With DFT-PBEsol, we obtain for Rh₂Ni₂AsP (P4mm) a cell volume V of 73.71 Å³ and a number of atoms in the cell of 6. With DFT-r2SCAN, we obtain for the Lu-In compound Lu₃In (Pm3̄m) a cell volume V of 104.7 Å³ and a number of atoms in the cell of 4. With DFT-r2SCAN, we obtain for the V-Mn compound V₂Mn (P3̄m1) a cell volume V (Z = 1) of 38.40 Å³. Calculations on sodium cadmium gallium selenide (NaCd₂GaSe₄) (Pmn2₁) with DFT-HSE06 yield a cell volume V (Z = 2) of 451.9 Å³ and a volume per atom of 28.25 Å³. With PBE+D3(BJ), we obtain for lead tin iodide (PbSnI₆) (R3) a cell volume V (hexagonal axes) of 981.1 Å³ and a number of atoms in the cell of 24. With rVV10, we obtain for Bi₂Sb₄SeTe₈ (C2/m) a cell volume V of 1025 Å³ and a number of formula units Z of 2. With r2SCAN+rVV10, we obtain for lead actinium bromide (PbAc₂Br₈) (C2/m) a cell volume V of 750.6 Å³ and a number of atoms in the cell of 22. With DFT-r2SCAN, we obtain for the Ti-Rh-Zn compound Ti₂Rh₂Zn (Immm) a cell volume V (Z = 2) of 154.2 Å³ and a volume per atom of 15.42 Å³. With DFT-r2SCAN, we obtain for uranium titanium niobium oxide (UTiNb₂O₁₀) (Fddd) a cell volume V (Z = 8) of 1527 Å³. Calculations on K₂C₂O₅ (C2) with r2SCANh yield a cell volume V of 256.5 Å³ and a number of formula units Z of 2. With EAM (force field), we obtain for FeCo2Pt (Pmmm) a cell volume V (Z = 1) of 47.25 Å³. Calculations on sodium bismuth telluride (NaBiTe₂) (R3m) with DFT-r2SCAN yield a cell volume V (hexagonal axes, 12 atoms) of 405.4 Å³.